Within DFT (PBEsol), δ′-NbN is found to have a unit cell volume of 42.25 Å³ and a number of formula units Z of 2.
Within r2SCAN+D3, K(HNO3)2(NO3) in P1 is found to have a unit cell volume (30 atoms) of 354.9 Å³.
Within DFT (PBEsol), Ti2V2CN in Pm, No. 6 (remark: doubtful: it relaxed to a cell whose proportions differ from the given one's by over 8%) is found to have a unit cell volume (Z = 1) of 68.21 Å³.
Zn2La in P6/mmm, No. 191 was studied in DFT (PBEsol), where its unit cell volume equals 64.30 Å³, its number of formula units Z equals 1 and its volume per atom equals 21.43 Å³.
Within r2SCAN meta-GGA, PdIr2 in Immm, No. 71 is found to have a unit cell volume (6 atoms) of 86.10 Å³.
Within optB88-vdW, Li2Si in R-3m, No. 166 is found to have a unit cell volume (hexagonal axes) of 308.5 Å³ and a number of atoms in the cell of 18.
AlLaCO in R-3m, No. 166 was studied in DFT (PBEsol), where its unit cell volume (hexagonal axes) equals 362.8 Å³ and its number of atoms in the cell equals 24.
In5N2Sb3 in I-4m2, No. 119 was studied in PET-OMat-S (machine-learned potential), where its unit cell volume equals 537.7 Å³, its number of atoms in the cell equals 20 and its volume per atom equals 26.89 Å³.
Within rev-vdW-DF2, Pb2W2S5Se3 in P3m1, No. 156 is found to have a unit cell volume of 262.3 Å³ and a number of atoms in the cell of 12.
Within HSE06 hybrid DFT, HgCdSSe in P63mc is found to have a unit cell volume of 219.5 Å³ and a number of atoms in the cell of 8.
Al4PSbAs2 in Cm, No. 8 was studied in PET-MAD-S 1.6 (machine-learned potential), where its unit cell volume equals 381.3 Å³ and its number of formula units Z equals 2.
KYIn2I3Cl3 in P1 was studied in r2SCANh, where its unit cell volume (Z = 1) equals 384.9 Å³.